DFT results

Crystal & Symmetry & Method & Result \\
\hline
Y2TaRu5Si2 & P4/mbm & DFT (r2SCAN) & Im ε_inter at ħω = 0.5 eV 26; Im ε_inter at ħω = 0.75 eV 14; Im ε_inter at ħω = 1 eV 14; Im ε_inter at ħω = 1.25 eV 21; Im ε_inter at ħω = 1.5 eV 19; Im ε_inter at ħω = 2 eV 17 \\
monoclinic Sr₂Ni₂Zn₃ & C2/m & DFT (r2SCAN) & Im ε_inter at ħω = 3 eV 9.6; Im ε_inter at ħω = 5 eV 4.1 \\
orthorhombic GeTaS₃ & Pnma & r²SCAN+rVV10 & Im ε_inter at ħω = 3 eV 4.1; Im ε_inter at ħω = 5 eV 5.9 \\
orthorhombic LaMg₆Ag₆ & Immm & DFT (r2SCAN) & Im ε_inter at ħω = 0.5 eV 166; Im ε_inter at ħω = 0.75 eV 84; Im ε_inter at ħω = 1 eV 41; Im ε_inter at ħω = 1.25 eV 22; Im ε_inter at ħω = 1.5 eV 15; Im ε_inter at ħω = 2 eV 9.1 \\
CaAu4Al3 & P4/mmm & DFT (r2SCAN) & Im ε_inter at ħω = 3 eV 6.3; Im ε_inter at ħω = 5 eV 4.1 \\
tetragonal CrMn₅Co₂ & I4/mmm & DFT (r2SCAN) & Im ε_inter at ħω = 3 eV 23; Im ε_inter at ħω = 5 eV 7.6 \\
Ti6C2O & P42/mnm & DFT (r2SCAN) & Im ε_inter at ħω = 0.5 eV 35; Im ε_inter at ħω = 0.75 eV 25; Im ε_inter at ħω = 1 eV 25; Im ε_inter at ħω = 1.25 eV 22; Im ε_inter at ħω = 1.5 eV 20; Im ε_inter at ħω = 2 eV 16 \\
Mg4TaRh5 & P4/mmm & DFT (r2SCAN) & Im ε_inter at ħω = 0.5 eV 97; Im ε_inter at ħω = 0.75 eV 53; Im ε_inter at ħω = 1 eV 31; Im ε_inter at ħω = 1.25 eV 28; Im ε_inter at ħω = 1.5 eV 21; Im ε_inter at ħω = 2 eV 15 \\
tetragonal Sn₂SbSe & P4mm & r²SCAN+rVV10 & Im ε_inter at ħω = 0.5 eV 19; Im ε_inter at ħω = 0.75 eV 17; Im ε_inter at ħω = 1 eV 25; Im ε_inter at ħω = 1.25 eV 37; Im ε_inter at ħω = 1.5 eV 50; Im ε_inter at ħω = 2 eV 30 \\
rock-salt HfN & Fm3̄m & DFT (r2SCAN) & Im ε_inter at ħω = 3 eV 0.72; Im ε_inter at ħω = 5 eV 1.9 \\
hexagonal SnTaS₂ & P6̄m2 & DFT (r2SCAN) & Im ε_inter at ħω = 3 eV 8.6; Im ε_inter at ħω = 5 eV 9.1 \\
Ti2Ir3Al2 & R-3m & DFT (r2SCAN) & Im ε_inter at ħω = 0.5 eV 30; Im ε_inter at ħω = 0.75 eV 12; Im ε_inter at ħω = 1 eV 9.6; Im ε_inter at ħω = 1.25 eV 13; Im ε_inter at ħω = 1.5 eV 20; Im ε_inter at ħω = 2 eV 19 \\
monoclinic KEuGeS₄ & P2₁ & r²SCAN+rVV10 & Im ε_inter at ħω = 0.5 eV 5.7; Im ε_inter at ħω = 0.75 eV 3.8; Im ε_inter at ħω = 1 eV 3.0; Im ε_inter at ħω = 1.25 eV 2.3; Im ε_inter at ħω = 1.5 eV 1.2; Im ε_inter at ħω = 2 eV 0.77 \\
Ti2RhPd & P4/mmm & DFT (r2SCAN) & Im ε_inter at ħω = 3 eV 16; Im ε_inter at ħω = 5 eV 12 \\
hexagonal TiTe & P6̄m2 & DFT (r2SCAN) & Im ε_inter at ħω = 3 eV 16; Im ε_inter at ħω = 5 eV 9.4 \\
tetragonal HfZnGe & P4/nmm & DFT (r2SCAN) & Im ε_inter at ħω = 0.5 eV 44; Im ε_inter at ħω = 0.75 eV 37; Im ε_inter at ħω = 1 eV 30; Im ε_inter at ħω = 1.25 eV 26; Im ε_inter at ħω = 1.5 eV 23; Im ε_inter at ħω = 2 eV 19 \\
tetragonal Mg₁₅In₄Al & P4/mmm & DFT (r2SCAN) & Im ε_inter at ħω = 3 eV 5.9; Im ε_inter at ħω = 5 eV 0.99 \\
Mg9InGa2 & P4/mmm & DFT (r2SCAN) & Im ε_inter at ħω = 0.5 eV 56; Im ε_inter at ħω = 0.75 eV 31; Im ε_inter at ħω = 1 eV 38; Im ε_inter at ħω = 1.25 eV 53; Im ε_inter at ħω = 1.5 eV 38; Im ε_inter at ħω = 2 eV 17 \\
tetragonal Sc₂VInN & P4/mmm & DFT (r2SCAN) & Im ε_inter at ħω = 3 eV 14; Im ε_inter at ħω = 5 eV 6.8 \\
monoclinic HfPtZn₁₁ & C2/m & DFT (r2SCAN) & Im ε_inter at ħω = 0.5 eV 84; Im ε_inter at ħω = 0.75 eV 67; Im ε_inter at ħω = 1 eV 47; Im ε_inter at ħω = 1.25 eV 32; Im ε_inter at ħω = 1.5 eV 24; Im ε_inter at ħω = 2 eV 20 \\
orthorhombic YZrZn₄ & Pmmm & DFT (r2SCAN) & Im ε_inter at ħω = 0.5 eV 64; Im ε_inter at ħω = 0.75 eV 25; Im ε_inter at ħω = 1 eV 21; Im ε_inter at ħω = 1.25 eV 24; Im ε_inter at ħω = 1.5 eV 22; Im ε_inter at ħω = 2 eV 13 \\
Heusler Co₂FeGe & - & DFT (r2SCAN) & Im ε_inter at ħω = 3 eV 15; Im ε_inter at ħω = 5 eV 8.7 \\
ScMgRh4Al2 & P4/mmm & DFT (r2SCAN) & Im ε_inter at ħω = 3 eV 13; Im ε_inter at ħω = 5 eV 9.7 \\
tetragonal ZrPd₆Zn & P4/mmm & DFT (r2SCAN) & Im ε_inter at ħω = 3 eV 16; Im ε_inter at ħω = 5 eV 7.4 \\
monoclinic Sc₃BiSb₂ & C2/c & r²SCAN+rVV10 & Im ε_inter at ħω = 3 eV 15; Im ε_inter at ħω = 5 eV 7.6 \\
rhombohedral NaYbSe₂ & R3̄m & DFT (r2SCAN) & Im ε_inter at ħω = 3 eV 0.79; Im ε_inter at ħω = 5 eV 4.0 \\
tetragonal YCu₄Al₈ & I4/mmm & DFT (r2SCAN) & Im ε_inter at ħω = 3 eV 22; Im ε_inter at ħω = 5 eV 6.5 \\
hexagonal DyHg₃ & P6₃/mmc & DFT (r2SCAN) & Im ε_inter at ħω = 0.5 eV 105; Im ε_inter at ħω = 0.75 eV 63; Im ε_inter at ħω = 1 eV 49; Im ε_inter at ħω = 1.25 eV 34; Im ε_inter at ħω = 1.5 eV 26; Im ε_inter at ħω = 2 eV 13 \\
orthorhombic Y₃MgPd₂CuAl₂ & Amm2 & DFT (r2SCAN) & Im ε_inter at ħω = 0.5 eV 67; Im ε_inter at ħω = 0.75 eV 50; Im ε_inter at ħω = 1 eV 31; Im ε_inter at ħω = 1.25 eV 22; Im ε_inter at ħω = 1.5 eV 18; Im ε_inter at ħω = 2 eV 17 \\
tetragonal Ti₄PdAu & P4/mmm & DFT (r2SCAN) & Im ε_inter at ħω = 0.5 eV 47; Im ε_inter at ħω = 0.75 eV 48; Im ε_inter at ħω = 1 eV 30; Im ε_inter at ħω = 1.25 eV 34; Im ε_inter at ħω = 1.5 eV 37; Im ε_inter at ħω = 2 eV 28 \\
YPdAu2 & Pmmn & DFT (r2SCAN) & Im ε_inter at ħω = 3 eV 11; Im ε_inter at ħω = 5 eV 8.2 \\
Fe4CoPt3 & I4/mmm & DFT (r2SCAN) & Im ε_inter at ħω = 0.5 eV 38; Im ε_inter at ħω = 0.75 eV 29; Im ε_inter at ħω = 1 eV 21; Im ε_inter at ħω = 1.25 eV 22; Im ε_inter at ħω = 1.5 eV 25; Im ε_inter at ħω = 2 eV 25 \\